Computed values

crystal; symmetry; case; method; remark; result
Sr6Sn2Ge; P-62m; -; r²SCAN; -; states at the Fermi level 0.015 per eV per atom
CuPt-ordered GaAlAs2; -; temperature: 300, carriers: electrons, doping: 19; r²SCAN; -; "ratio of the best axis's peak power factor with electrons at 300 K by AMSET to the worst axis's at that doping 1.9; peak figure of merit with electrons at 300 K for an assumed lattice 0.26; electrons' deformation potential 6.1 eV; electronic permittivity, as AMSET was given it 9.8; static permittivity, as AMSET was given it 11.8"
Mg2Ta2VO8; C2/c; at a temperature of 600 K; r²SCAN+U; -; "frequency below which heat is carried (50%) 57 cm-1; frequency below which heat is carried (90%) 292 cm-1"
SrNiRu2O8; C2/m; -; r²SCAN+U; "has imaginary modes; without LO-TO splitting"; top optical phonon 857 cm-1
NiCu6Zn5; Immm; -; r²SCAN; -; "states at the Fermi level per eV per atom of its element (Ni 3d) 0.61; states at the Fermi level per eV per atom of its element (Cu 3d) 0.081; states at the Fermi level per eV per atom of its element (Zn 3d) 0.007"
CsAsSe2; Pbca; P_Se, 8c position, (x, y, z) = (0.02, 0.63, 0.72), growth chemical potentials minimizing the defect's E_form; r²SCAN+rVV10 with HSE06 band edges; further charges may be stable; formation energy with Fermi level in mid gap 1.40 eV
RbMgPO4; Pnma; (001) surface, ending in O over Rb, from the bulk band edges; r²SCAN; -; surface electron affinity 0.72 eV
CrMn2Zn; P4/mmm; -; r²SCAN; -; states at the Fermi level 0.51 per eV per atom
CdZnSn2Sb4; I-4; -; HSE06+D3; -; energy of formation -0.02 eV/atom
Hg3GeO2F6; P-3m1; -; r²SCAN+rVV10; -; energy of formation -1.76 eV/atom
VFeNiPt; I-4m2; -; r²SCAN; -; "shear modulus 93.3 GPa; Young's modulus 241 GPa; Poisson ratio 0.29; density 11.7 g/cm³; hydrostatic bulk modulus 196 GPa; universal anisotropy index 0.89"
Zr2RuPtSb2; I-42d; -; r²SCAN + SOC; The undoped crystal's own electrons and holes change the coefficient by 10 μV/K or more up to 10¹⁸ per cm³ at 900 K, and the second set's often at heavier doping and lower temperature too. Those values hang on the gap, and on giving electrons and holes the same relaxation time. HSE06 gives these bands a gap of 1.59 eV; "undoped conductivity over relaxation time (a, 600 K) 2.6e-05 ×10¹⁸ per Ω m s; undoped conductivity over relaxation time (a, 900 K) 0.0042 ×10¹⁸ per Ω m s; undoped conductivity over relaxation time (c, 900 K) 0.0024 ×10¹⁸ per Ω m s"